Calculated properties

## monoclinic Ba2Zn2P2O (C2/m, #12)
r2SCAN results
absolute value of the nuclear quadrupole coupling constant of oxygen: 4.55 MHz
highest nuclear quadrupole resonance frequency of oxygen: 1.37 MHz

## NbS2Br2 (C2/m)
r2SCAN+rVV10 results
electron effective mass at 3° from the a axis: 0.79 mₑ
me*[010]: 1.4 mₑ
electron effective mass at 3° from c*: 2.8 mₑ

## monoclinic C2As2F12N2Te4 (P21/c, #14), 4 GPa
rVV10 results
effective mass of electrons: 0.88 mₑ

## triclinic MgAl2TeSe3 (P1, #1)
r2SCAN+rVV10 results
constant-volume specific heat capacity at 298 K: 0.358 kJ/(kg K)

## a-SiO2/largely crystalline HfO2 stack with a dipole layer of 75% Be/25% In oxide
r2SCAN results
remark: a learned potential made the glass
shift in threshold voltage: 0.143 V
added thickness: 1.472 Å
energy relative to the crystalline oxide, normalised per cation: 0.478 eV

## cubic Cu3AsS4 (P-43m, #215), [001] axis strained uniaxially by +1%
r2SCAN+D4 results
electronic DOS in a window of about ±0.2 eV centered on the Fermi energy: 0.274 states/eV per atom

## rhombohedral Ga2Cr3O12 (R-3, #148), temperature: 300
Boltzmann equation in the hybrid HSE06 results
phonon ⟨Γ/ω⟩ at 300 K (HSE06, BTE): 9.71 %

## ZrVS4 (Cm)
rVV10 results
remark: without LO-TO splitting
highest optical phonon frequency at Γ: 368 cm^-1

## tetragonal Ag2MgGeS4 (I-4, #82), antisite Mg on the Ge sublattice, under the most favorable growth conditions for the defect
r2SCAN with HSE06 band edges results
formation energy in the -2 charge state with the Fermi level at the valence band maximum: 4.42 eV

## tetragonal Ca2La2Co (P4/mmm, #123)
r2SCAN results
reflectivity at 450 nm: 53 %
reflectivity at 550 nm: 56 %
reflectivity at 633 nm: 56 %
reflectivity at 650 nm: 57 %

## hexagonal SrCaP2 (P-62m, #189)
r2SCAN and r2SCAN+rVV10 results
largest electro-optic tensor element rij: 0.19 pm/V
largest EO figure of merit n³r: 2.82 pm/V
maximum n³r/ε with ε along the applied field: 0.29 pm/V

## orthorhombic In2PaNbO8 (Cmmm, #65)
r2SCAN results
electron density-of-states effective mass: 2.6 mₑ
300 K effective density of conduction-band states NC: 1.1e+20 cm^-3
energy separation to the next conduction band: 0.13 eV
hole eff. mass: 1.1 mₑ
effective hole mass for density of states calculations: 2.8 mₑ
effective DOS Nv (T = 300 K): 1.2e+20 cm^-3

## cubic Fr2NaCeBr6 (Fm-3m, #225)
HSE06 results
largest sphere-integrated Ce moment magnitude: 0.99 μ_B

## monoclinic AuCrTe4 (P2/m, #10)
r2SCAN+rVV10 results
ΔHf: -0.25 eV/atom

## cubic YScPdZn (F-43m, #216)
r2SCAN results
first-neighbor distance r(Sc–Pd): 2.97 Å
first-neighbor distance r(Y–Pd): 2.97 Å
first-neighbor distance r(Y–Zn): 2.97 Å

## trigonal Sr3Fe2IrO9 (P-3m1, #164)
r2SCAN+U results
first-neighbor distance r(Fe–O): 1.91 Å
first-neighbor distance r(Ir–O): 1.92 Å
first-neighbor distance r(Sr–O): 2.76 Å

## orthorhombic antimony(III) oxyfluoride (SbOF) (Pnma, #62)
r2SCAN+rVV10 results
remark: has imaginary modes; without LO-TO splitting
highest optical phonon frequency at Γ: 721 cm^-1

## Ti8Co2PdSb4 (I-42m)
r2SCAN results
Co–Co nearest-neighbor distance: 2.47 Å
first-neighbor distance r(Ti–Co): 2.52 Å
first-neighbor distance r(Pd–Sb): 2.62 Å

## monoclinic C9H7NO4 (P21, #4)
r2SCAN+rVV10 results
me*[010]: 16 mₑ
electron m* (∥ a): 22 mₑ

## alpha-molybdenum trioxide
r2SCAN+D4 results
energy cost of exfoliation per unit area (ΔE_exf): 20.62 meV Å⁻²

## trigonal In2AlN2As (P3m1, #156)
GAM results
ΔHf: 0.29 eV/atom

## monoclinic Ag2CdSiTe3S (Cm, #8)
r2SCAN+rVV10 results
avg. Bader vol. (Ag): 23.8 Å3
avg. Bader vol. (Cd): 23.8 Å3
avg. Bader vol. (Si): 13.6 Å3
avg. Bader vol. (Te): 38.1 Å3
avg. Bader vol. (S): 27.7 Å3

## cubic CdMgPtSb (F-43m, #216)
PBEsol results
remark: without LO-TO splitting
highest optical phonon frequency at Γ: 192 cm^-1

## rhombohedral ZnNi3O7 (R-3, #148)
r2SCAN+U results
electron polaron coupling constant α: 0.649
electron polaron binding energy: 36 meV
mean LO phonon frequency ωLO: 56 meV

## hexagonal Sc3RuGa3Ge2 (P-62m, #189)
HSE12s+SOC results
electronic DOS in a window of about ±0.2 eV centered on the Fermi energy: 0.198 states/eV per atom

## CrP3O9 (P21/c)
r2SCAN+U results
lattice vibrational free energy at 50 K: 102 meV per atom
lattice vibrational free energy at 100 K: 101 meV per atom
lattice vibrational free energy at 200 K: 95 meV per atom
lattice vibrational free energy at 298 K: 83 meV per atom
lattice vibrational free energy at 600 K: 18 meV per atom
lattice vibrational free energy at 1000 K: -119 meV per atom

## orthorhombic yttrium tungstate, Y-site Zr, under the most favorable growth conditions for the defect
r2SCAN with HSE06 band edges results
formation energy in the +1 charge state with the Fermi level at the valence band maximum: -3.21 eV
formation energy in the 0 charge state with the Fermi level at the valence band maximum: 1.87 eV
formation energy in the -1 charge state with the Fermi level at the valence band maximum: 7.57 eV

## hexagonal YbNi3Ga2 (P6/mmm, #191)
r2SCAN results
Vzz at the Ga nucleus: -8.83 ×10²¹ V/m²
asymmetry parameter of the electric field gradient at Ga: 0.56
absolute value of the nuclear quadrupole coupling constant of gallium: 36.5 MHz
highest nuclear quadrupole resonance frequency of gallium: 19.2 MHz

## tetragonal AcOAt (P4/nmm, #129)
r2SCAN+rVV10 results
formation energy relative to the convex hull: 0.0 meV per atom
theoretical density: 8.48 g cm⁻³
formation energy per atom including spin-orbit coupling: -2.899 eV/atom

## monoclinic Cu2AlSe2S (Cc, #9)
r2SCAN results
Cu-3d N(EF) per eV per Cu atom: 0.65
Al-3p N(EF) per eV per Al atom: 0.050
Se-4p N(EF) per eV per Se atom: 0.80
S-3p N(EF) per eV per S atom: 0.20

## Nb2VRh (Ama2)
r2SCAN results
Re(ε) at 633 nm: -7.8
Im(ε) at 633 nm: 42

## orthorhombic Ir3Co (Imm2, #44), (1 0 0) surface, thickness t = 8.1 Å
r2SCAN results
total magnetic moment per atom: 0.83 Bohr magnetons per atom